First-principles data

[r²SCAN] Al4N2PAs (Pm, No. 6): Al-site bond distance averaged over the first neighbor shell = 2.069 Å